Computed values

| Crystal | Symmetry | Method | Unit cell volume [Å³] | Number of atoms in the cell |
|---|---|---|---|---|
| MgZn2O3 | P3m1 | DFT (PBEsol) | 71.12 | 6 |
| YSi2 | I4/mmm | HSE03 | 130.5 | 6 |